Calculated properties

## Bi2Th2O6Se [#139]
Meep, on r2SCAN with the gap of HSE06 results
wire-grid polarizer extinction ratio at 248 nm: 46.3 dB
248 nm transmittance as a wire-grid polarizer: 42 %